- Fe1 H2 K1 O6 P2 (space group P6_3mc): r²SCAN+U and HSE06 band center of the strongest IR absorption 1033 1/cm, maximum IR mode intensity 2881 km/mol, total infrared absorption intensity 8523 km/mol, maximum polar LO phonon wavenumber 2561 1/cm
- CoPSe (space group Pbca): r2SCAN band center of the strongest IR absorption 386 1/cm, maximum IR mode intensity 409 km/mol, total infrared absorption intensity 1343 km/mol, maximum polar LO phonon wavenumber 461 1/cm
- 4M-yttrium fluoroselenide: r2SCAN band center of the strongest IR absorption 187 1/cm, maximum IR mode intensity 196 km/mol, total infrared absorption intensity 1130 km/mol, maximum polar LO phonon wavenumber 470 1/cm
- silver arsenate (space group R3c): r2SCAN band center of the strongest IR absorption 745 1/cm, maximum IR mode intensity 1175 km/mol, total infrared absorption intensity 3229 km/mol, maximum polar LO phonon wavenumber 813 1/cm